Computed values

Within PBEsol+SOC, the (11-20) surface of Fe5Si [P-3m1] (3.9 Å film) is found to have a calculated band gap of 0.00 eV.
BaSn2Te3 [P-3m1] was studied in GGA-PBEsol, where its average electron effective mass equals 0.17 m_0.
Within r²SCAN+rVV10, P42/mnm MoO2(100) on R-3c Cr2O3(01-12) is found to have a shortest nearest-neighbour distance across the interface of 1.89 angstrom and an interface dipole potential step ΔV of 2.26 eV.
Within r²SCAN, N2NbO2Ta [C2/m] (at 600 K) is found to have a 50% thermal conductivity accumulation frequency of 65 cm^-1 and a 90% thermal conductivity accumulation frequency of 342 cm^-1.
Within r²SCAN, KNa2CuF6 [P21/c] is found to have a potassium electric field gradient (Vzz) of -4.13 ×10²¹ V/m², a potassium electric field gradient (EFG) asymmetry parameter of 0.38, a magnitude of e²qQ/h at the K site of 6.02 MHz, a highest nuclear quadrupole resonance frequency of potassium of 3.08 MHz, a sodium electric field gradient (Vzz) of -0.80 ×10²¹ V/m² and a sodium electric field gradient (EFG) asymmetry parameter of 0.47.
I6KU [C2/m] was studied in r²SCAN+rVV10, where its in-plane effective electron mass m*e,∥ equals 7.2 m_0, its electron effective mass mn* (density of states) equals 9.1 m_0, its effective density of states for electrons at T = 300 K equals 6.9e+20 per cm³, its energy distance to the next-lowest conduction band with the same spin orientation equals 0.00 eV, its hole effective mass mp* equals 1.3 m_0 and its hole effective mass parallel to the layers equals 2.1 m_0.
Within HSE06 + SOC, holes in BaBPO5 [P3121] is found to have a peak thermoelectric power factor per relaxation time at 300 K of 8.2 ×10¹⁰ W/(m K² s), a peak thermoelectric power factor per relaxation time at 600 K of 12 ×10¹⁰ W/(m K² s) and a peak thermoelectric power factor per relaxation time at 900 K of 12 ×10¹⁰ W/(m K² s).
Within r²SCAN, CuNi5Se8 [F-43m] is found to have a volume per atom of 18.0 Å3/atom.
Ga2InP2Sb [Imm2] was studied in PET-OMAD-S (machine-learned potential), where its elastic-constant Debye temperature TD equals 276.9 K.
Cl5O6Si2Tb3 [C2/m] was studied in r²SCAN, where its 44 component of the elastic stiffness tensor in Voigt notation equals 17.0 GPa, its 55 component of the elastic stiffness tensor in Voigt notation equals 41.9 GPa, its 66 component of the elastic stiffness tensor in Voigt notation equals 16.7 GPa, its 15 component of the elastic stiffness tensor in Voigt notation equals -1.5 GPa, its 25 component of the elastic stiffness tensor in Voigt notation equals -2.6 GPa and its 35 component of the elastic stiffness tensor in Voigt notation equals 0.5 GPa.
Within r²SCAN, GeKMg3P4Rb [P2] (-1.2% uniaxial strain along [001]) is found to have a lowest zone-center optical phonon frequency (negative if imaginary) of 56.63 cm^-1.
Within r²SCAN, V_In (q = 0) in CInTi2 MAX phase (In-rich) is found to have a defect formation enthalpy ΔHf of 2.43 eV.
Within r²SCAN with HSE06 band edges, V_Zn in BBaFO3Zn [P-6] is found to have an emission FWHM at 300 K for electron capture in charge state -1 of 0.84 eV.
Within HSE06, O3SiZn [Pnma] (on the lattice of ZnGeO3) is found to have a calculated minimum direct band gap of 4.411 eV and a 50th-percentile optical transition energy of 12.41 eV.
Within SevenNet-l3i5 (machine-learned potential), Bi_Ag (q = 0) in Ag2BiF8Sr [P-1] (36-atom cell, from the pure elements) is found to have a defect formation enthalpy ΔHf of -5.31 eV.
Within r²SCAN+rVV10, Ca2Ga2S3Se2 [P-3m1] is found to have a mean Ca Bader volume of 12.8 Å^3, a mean Ga Bader volume of 14.5 Å^3, a mean Se Bader volume of 34.2 Å^3 and a mean S Bader volume of 31.1 Å^3.